| compound | space group | theory | result |
|---|---|---|---|
| SrIr3Zn2 | P6/mmm | r2SCAN | ⟨V_Bader⟩(Sr) 16.9 Å^3; ⟨V_Bader⟩(Ir) 21.3 Å^3; ⟨V_Bader⟩(Zn) 12.0 Å^3 |
| Zr6CoGe2 | P-62m | r2SCAN | ⟨V_Bader⟩(Zr) 17.3 Å^3; ⟨V_Bader⟩(Co) 21.4 Å^3; ⟨V_Bader⟩(Ge) 25.4 Å^3 |
| Sc2ZrCo3 | P-3m1 | r2SCAN | ⟨V_Bader⟩(Sc) 10.7 Å^3; ⟨V_Bader⟩(Zr) 14.5 Å^3; ⟨V_Bader⟩(Co) 19.6 Å^3 |
| Ti6IrBi | Pm-3 | r2SCAN | ⟨V_Bader⟩(Ti) 13.0 Å^3; ⟨V_Bader⟩(Ir) 29.7 Å^3; ⟨V_Bader⟩(Bi) 28.0 Å^3 |
| C11H9N3O | P-1 | r2SCAN+rVV10 | ⟨V_Bader⟩(C) 9.5 Å^3; ⟨V_Bader⟩(H) 5.7 Å^3; ⟨V_Bader⟩(O) 16.6 Å^3; ⟨V_Bader⟩(N) 15.2 Å^3 |
| Sr2Rh3Ir | R-3m | r2SCAN | ⟨V_Bader⟩(Sr) 16.3 Å^3; ⟨V_Bader⟩(Rh) 19.8 Å^3; ⟨V_Bader⟩(Ir) 22.0 Å^3 |
| Sr2NiAs2 | C2/m | r2SCAN | ⟨V_Bader⟩(Sr) 19.8 Å^3; ⟨V_Bader⟩(Ni) 18.6 Å^3; ⟨V_Bader⟩(As) 32.0 Å^3 |
| Sr3Pt3Ga8 | C2/m | r2SCAN | ⟨V_Bader⟩(Sr) 17.3 Å^3; ⟨V_Bader⟩(Pt) 26.2 Å^3; ⟨V_Bader⟩(Ga) 18.1 Å^3 |